First-principles data

crystal, space group, functional, remark, result
LaAg2CdIn, P4/mmm, MACE-MPA-0 (machine-learned potential), doubtful: it relaxed to a cell whose proportions differ from the given one's by over 8%, unit cell volume 251.8 Å³; number of formula units Z 2
La2In2Se5S, Cm, rVV10, -, unit cell volume 616.9 Å³; number of formula units Z 2
CsK2I2Br, Cmmm, r2SCAN, -, unit cell volume 1149 Å³; number of formula units Z 4; volume per atom 47.88 Å³
Rb2AuInBr6, Fm-3m, LDA, -, unit cell volume 1244 Å³; number of formula units Z 4
Pb3Hg3Se5Te, P3m1, SG4, -, unit cell volume 414.4 Å³; number of atoms in the cell 12
Bi4MgTe7, P-3m1, HSE06, -, unit cell volume 415.4 Å³; number of formula units Z 1
AlZr4N3, P63/mmc, PBEsol, -, unit cell volume (16 atoms) 222.6 Å³
BaMgCu2V2O8, P-3, LDA, -, unit cell volume 164.7 Å³; number of formula units Z 1
TiAlB4, P6/mmm, CHGNet 0.3.0 (machine-learned potential), -, unit cell volume (Z = 2) 102.2 Å³
HfZrIr2Co2In2, P-4m2, LDA, -, unit cell volume (8 atoms) 124.3 Å³
rock-salt YBi, Fm-3m, r2SCAN, -, unit cell volume (Z = 4) 252.7 Å³
GeO2, C2/m, HSE06, -, unit cell volume (24 atoms) 258.7 Å³; volume per atom 10.78 Å³
Sc2BN3, C2/m, LDA, -, unit cell volume 238.2 Å³; number of atoms in the cell 24; volume per atom 9.925 Å³
Y8GeAs3Te3, R-3m, r²SCAN+rVV10, -, "unit cell volume (hexagonal axes, Z = 3) 1256 Å³"
Au3Cr7O12, P63/mcm, r²SCAN+U, -, unit cell volume (Z = 2) 491.5 Å³
Ag3O2, R-3m, MACE-MPA-0 (machine-learned potential), -, "unit cell volume (hexagonal axes, Z = 3) 265.6 Å³; volume per atom 17.71 Å³"
Pt5Al3, Pbam, r2SCAN, -, unit cell volume (Z = 2) 232.5 Å³
CsKMoF6, F-43m, PET-OMat-S (machine-learned potential), -, unit cell volume 741.5 Å³; number of atoms in the cell 36
scheelite-type RbTcO4, I41/a, PBE, -, unit cell volume (24 atoms) 485.0 Å³; volume per atom 20.21 Å³
Ge4Si, R3m, PBEsol, -, "unit cell volume (hexagonal axes, 30 atoms) 665.3 Å³"
MgGa, P4/mmm, r2SCAN, -, unit cell volume (Z = 1) 36.78 Å³
K2PtSb2, Cmcm, PBEsol, -, unit cell volume (20 atoms) 637.0 Å³
Ni2AuIn, Fm-3m, PBEsol, -, unit cell volume (Z = 4) 226.1 Å³; volume per atom 14.13 Å³
LiBeAs, P4/nmm, r²SCAN+rVV10, -, unit cell volume 85.80 Å³; number of atoms in the cell 6; volume per atom 14.30 Å³
YHOSe, P21/m, r2SCAN, -, unit cell volume (Z = 2) 134.2 Å³
GdCu4Ga, Cmmm, r2SCAN, -, unit cell volume (Z = 2) 181.8 Å³
LiGaGe, F-43m, LDA, -, unit cell volume 204.6 Å³; number of atoms in the cell 12
Rb2TlPO4, Imm2, MACE-MPA-0 (machine-learned potential), -, unit cell volume 320.1 Å³; number of formula units Z 2; volume per atom 20.01 Å³
MgTaNi2, P4/mmm, PET-OMat-S (machine-learned potential), -, unit cell volume 59.98 Å³; number of formula units Z 1
CaP2N4, Ama2, r2SCAN, -, unit cell volume 322.8 Å³; number of formula units Z 4; volume per atom 11.53 Å³
PuGa2, Fd-3m, PET-OMat-S (machine-learned potential), -, unit cell volume 466.4 Å³; number of formula units Z 8; volume per atom 19.43 Å³
MnFeCo3Pd3, P4mm, PET-OMat-S (machine-learned potential), -, unit cell volume (Z = 1) 104.8 Å³